crystal; space group; functional; total magnetic moment [μB/formula unit]
Ti2V3H; I-4m2; DFT (r2SCAN); 0.00
rhombohedral Ba2Ni2S; R-3m; r²SCAN+rVV10; 0.00